Simulation summary

formula; symmetry; method; V/N [Å3/atom]
CrSbTe; P213, #198; r²SCAN; 24.8